[HISS] LiCu3TiSe4 (P-43m): unit cell volume = 189.4 Å³, number of atoms in the cell = 9
[PET-MAD-S 1.6+D3(BJ) (machine-learned potential)] Ge2 N4 Sn1 (P21/m, No. 11): cell volume V (Z = 2) = 190.9 Å³